Computed values

ZrTaS₄ in #10 | r2SCAN+rVV10 | unit cell volume 125.7 Å³ | number of atoms in the cell 6